Computed values

CrAl2 (Pnma); r²SCAN; maximum local spin magnetic moment μ_spin within a sphere: 2.95 Bohr magnetons; min E(other magnetic orders) − min E(altermagnetic orders): -177 meV per magnetic atom
Ga5LaRh2 (Immm); r²SCAN; density of states at the Fermi level: 0.39 per eV per atom
Ni2Pt5Rh (Pbam); r²SCAN; magnetization: 0.35 T; Fermi-level spin polarization: -31 %
tetragonal barium titanate, lanthanum replacing titanium, defect formation energy minimized over growth conditions; r²SCAN with HSE06 band edges (remark: further charges may be stable; By its imaginary polar vibration the perfect crystal would distort at 0 K, and these numbers are for the undistorted form); formation energy at the VBM for charge state 0: 2.66 eV; formation energy at the VBM for charge state -1: 3.07 eV
B6CoO12Ra2 (R-3); r²SCAN+U; average Bader volume per Ra atom: 26.8 Å³; average Bader volume per Co atom: 9.6 Å³; average Bader volume per B atom: 1.6 Å³; average Bader volume per O atom: 14.8 Å³
Ti2ON (P4/mmm); r²SCAN; electric field gradient V_zz at O: -0.08 ×10²¹ V/m²; electric field gradient asymmetry η at the oxygen nucleus: 0.36; O NQCC (absolute value): 0.049 MHz; max. NQR freq. (O): 0.014 MHz; electric field gradient V_zz at N: 0.06 ×10²¹ V/m²; electric field gradient asymmetry η at the nitrogen nucleus: 0.12
MgNiTi2O6 (R3), at 300 K; r²SCAN+U; cubic anharmonic force as a percentage of the harmonic force at classical thermal displacements: 14; Γ_4ph as a percentage of Γ_total for heat-carrying phonons: 4; percentage of lattice thermal conductivity from wave-like tunnelling: 4
B4MoNbTa2 (Amm2); r²SCAN; Nb NQCC (absolute value): 17.2 MHz; max. NQR freq. (Nb): 2.84 MHz; electric field gradient V_zz at Mo: 4.45 ×10²¹ V/m²; electric field gradient asymmetry η at the molybdenum nucleus: 0.06; Mo NQCC (absolute value): 2.37 MHz; max. NQR freq. (Mo): 0.710 MHz